DFT results

formula; space group; functional; computed minimum direct band gap with spin-orbit coupling [eV]
tetragonal lanthanum oxytelluride (La2O2Te); I4/mmm; r2SCAN; 2.33
trigonal CsCaSbI6; P312; r2SCAN+rVV10; 2.40
orthorhombic ditellurium bromide (Te2Br); Pnma; r2SCAN+rVV10; 0.59
CaPbGeCl6; P42nm; r2SCAN+rVV10; 3.07
monoclinic K3NaW2O8; C2/c; r2SCAN; 5.59
monoclinic Tl2HgBr2; P21/m; r2SCAN+rVV10; 1.79
orthorhombic Hf2N2Te; Immm; r2SCAN; 1.19
orthorhombic MgPoO3; Pnma; r2SCAN; 3.02
orthorhombic NaLa2PaN4; Fmm2; r2SCAN; 0.49
orthorhombic Sr2CaBi2; Ibam; r2SCAN+rVV10; 0.85
monoclinic Tl2BaSn2S4; C2/m; r2SCAN+rVV10; 0.56
rhombohedral RbLiSr2I6; R3; r2SCAN+rVV10; 4.32
SrAuScTe3; P21/m; r2SCAN+rVV10; 0.38
K2Ir(NH3)Cl5; Pnma; r2SCAN; 2.15
K3TlI4; I4/mmm; r2SCAN+rVV10; 2.69
orthorhombic SrAu2SnS4; I222; r2SCAN+rVV10; 1.45